DFT results

GaAlAs2 (Cm)
functional: vdW-DF-cx
unit-cell volume (24 atoms): 565.4 Å³

HfZrTiO6 (P3m1)
functional: rVV10
unit-cell volume (9 atoms): 121.6 Å³

tetragonal PbCa₃Se₄ (I4/mmm)
functional: hybrid DFT (HSE06)
unit-cell volume: 870.1 Å³
number of atoms in the cell: 32
volume per atom: 27.19 Å³

TiPdSi2 (Pmn21)
functional: MACE-MPA-0 (machine-learned potential)
unit-cell volume: 113.8 Å³
number of formula units Z: 2

dmitryivanovite (monocalcium aluminate)
functional: DFT (r2SCAN)
unit-cell volume (56 atoms): 698.9 Å³
volume per atom: 12.48 Å³

Ga4NP3 (P3m1)
functional: DFT (r2SCAN)
unit-cell volume: 143.7 Å³
number of atoms in the cell: 8
volume per atom: 17.97 Å³

hexagonal ZnSnN₂ (zinc tin nitride) (P6̄m2)
functional: r²SCAN+D3(BJ)
unit-cell volume: 58.19 Å³
number of atoms in the cell: 4
volume per atom: 14.55 Å³

trigonal Sn₃TiSSe₇ (P3m1)
functional: rVV10
unit-cell volume: 306.6 Å³
number of formula units Z: 1